cubic Zr2WAu (Fm-3m, no. 225) by PET-OMat-S (machine-learned potential) -> cell volume 308.6 Å³, number of atoms in the cell 16
tetragonal Zr4CoNi (I422, no. 97) by DFT-r2SCAN -> volume of the unit cell (12 atoms) 218.7 Å³